Formula, Space group, Functional, Density [g/cm³], Energy above competing phases [meV/atom], Cohesive energy [eV/atom]
NaNbO2, P63/mmc, r2SCAN meta-GGA, 5.64, -88, 5.76
NaVTcO₅, No. 15, r2SCAN meta-GGA, 4.11, 5, 5.46